Calculated properties

Hf4PTe5 (space group C2/m) was studied in r2SCAN+rVV10, where its energy above the hull (EAH) equals 28 meV atom⁻¹, its cohesive energy Ec equals 5.32 eV/atom, its total DOS at the Fermi energy equals 0.27 per eV per atom, its band-structure Sommerfeld coefficient γ_band equals 6.3 mJ/(mol K²), its volumetric mass density equals 8.87 g/cm^3 and its SOC-corrected formation energy equals -1.035 eV/atom. Sn4As2P (space group I-42m) was studied in r2SCAN+rVV10, where its energy above the hull (EAH) equals 90 meV atom⁻¹, its cohesive energy Ec equals 3.35 eV/atom, its total DOS at the Fermi energy equals 0.53 per eV per atom, its band-structure Sommerfeld coefficient γ_band equals 8.68 mJ/(mol K²), its volumetric mass density equals 5.64 g/cm^3 and its SOC-corrected formation energy equals 0.019 eV/atom. Within r²SCAN, Cu3Ti8S16 (space group C2/m) is found to have an energy above the hull (EAH) of 39 meV atom⁻¹, a cohesive energy Ec of 4.92 eV/atom, a total DOS at the Fermi energy of 0.42 per eV per atom, a band-structure Sommerfeld coefficient γ_band of 26.7 mJ/(mol K²) and a volumetric mass density of 3.82 g/cm^3. YNi5P2 (space group Immm) was studied in r²SCAN, where its energy above the hull (EAH) equals 9 meV atom⁻¹, its cohesive energy Ec equals 5.02 eV/atom, its total DOS at the Fermi energy equals 0.72 per eV per atom, its band-structure Sommerfeld coefficient γ_band equals 13.60 mJ/(mol K²) and its volumetric mass density equals 7.24 g/cm^3. Within r²SCAN, Y2MgIr4Si3 (space group P-4m2) is found to have an energy above the hull (EAH) of 23 meV atom⁻¹, a cohesive energy Ec of 6.27 eV/atom, a total DOS at the Fermi energy of 0.59 per eV per atom, a band-structure Sommerfeld coefficient γ_band of 13.9 mJ/(mol K²), a volumetric mass density of 10.27 g/cm^3 and a SOC-corrected formation energy of -1.008 eV/atom. Ti3Zn4Al2 (space group C2/m) was studied in r²SCAN, where its energy above the hull (EAH) equals 36 meV atom⁻¹, its cohesive energy Ec equals 3.33 eV/atom, its total DOS at the Fermi energy equals 0.54 per eV per atom, its band-structure Sommerfeld coefficient γ_band equals 11.43 mJ/(mol K²) and its volumetric mass density equals 5.58 g/cm^3. Within r²SCAN, MgPt2Zn3Si2 (space group P3m1) is found to have an energy above the hull (EAH) of 62 meV atom⁻¹, a cohesive energy Ec of 3.81 eV/atom, a total DOS at the Fermi energy of 0.23 per eV per atom, a band-structure Sommerfeld coefficient γ_band of 4.24 mJ/(mol K²), a volumetric mass density of 8.99 g/cm^3 and a SOC-corrected formation energy of -0.448 eV/atom. Within r²SCAN, Zr3CdH (space group Pm-3m) is found to have an energy above the hull (EAH) of 8 meV atom⁻¹, a cohesive energy Ec of 4.36 eV/atom, a total DOS at the Fermi energy of 0.40 per eV per atom, a band-structure Sommerfeld coefficient γ_band of 4.70 mJ/(mol K²) and a volumetric mass density of 7.19 g/cm^3. BaGa2Al (space group Pnma) was studied in r²SCAN, where its energy above the hull (EAH) equals 26 meV atom⁻¹, its cohesive energy Ec equals 3.29 eV/atom, its total DOS at the Fermi energy equals 0.38 per eV per atom, its band-structure Sommerfeld coefficient γ_band equals 3.56 mJ/(mol K²) and its volumetric mass density equals 5.07 g/cm^3. Within r²SCAN, Ti6CoRh5 (space group Cmmm) is found to have an energy above the hull (EAH) of 25 meV atom⁻¹, a cohesive energy Ec of 5.72 eV/atom, a total DOS at the Fermi energy of 1.04 per eV per atom, a band-structure Sommerfeld coefficient γ_band of 29.5 mJ/(mol K²) and a volumetric mass density of 8.20 g/cm^3. YRh2In (space group P4/mmm) was studied in r²SCAN, where its energy above the hull (EAH) equals 96 meV atom⁻¹, its cohesive energy Ec equals 5.06 eV/atom, its total DOS at the Fermi energy equals 0.51 per eV per atom, its band-structure Sommerfeld coefficient γ_band equals 4.84 mJ/(mol K²) and its volumetric mass density equals 9.37 g/cm^3. Within r²SCAN, SrIr2Ga3 (space group Cmcm) is found to have an energy above the hull (EAH) of 0.0 meV atom⁻¹, a cohesive energy Ec of 4.74 eV/atom, a total DOS at the Fermi energy of 0.35 per eV per atom, a band-structure Sommerfeld coefficient γ_band of 4.98 mJ/(mol K²), a volumetric mass density of 10.04 g/cm^3 and a SOC-corrected formation energy of -0.625 eV/atom. SrMgAg4In2 (space group R-3m) was studied in r²SCAN, where its energy above the hull (EAH) equals 83 meV atom⁻¹, its cohesive energy Ec equals 2.69 eV/atom, its total DOS at the Fermi energy equals 0.35 per eV per atom, its band-structure Sommerfeld coefficient γ_band equals 6.64 mJ/(mol K²) and its volumetric mass density equals 7.20 g/cm^3. Within r²SCAN, ScFe2B2C (space group I4/mmm) is found to have an energy above the hull (EAH) of 124 meV atom⁻¹, a cohesive energy Ec of 5.91 eV/atom, a total DOS at the Fermi energy of 0.29 per eV per atom, a band-structure Sommerfeld coefficient γ_band of 4.02 mJ/(mol K²) and a volumetric mass density of 5.07 g/cm^3. Within r²SCAN, YSc2Zn2 (space group Cmcm) is found to have an energy above the hull (EAH) of 43 meV atom⁻¹, a cohesive energy Ec of 3.31 eV/atom, a total DOS at the Fermi energy of 0.96 per eV per atom, a band-structure Sommerfeld coefficient γ_band of 11.30 mJ/(mol K²) and a volumetric mass density of 4.81 g/cm^3. Zr4Zn2N (space group Fd-3m) was studied in r²SCAN, where its energy above the hull (EAH) equals 28 meV atom⁻¹, its cohesive energy Ec equals 5.14 eV/atom, its total DOS at the Fermi energy equals 0.73 per eV per atom, its band-structure Sommerfeld coefficient γ_band equals 12.04 mJ/(mol K²) and its volumetric mass density equals 7.03 g/cm^3.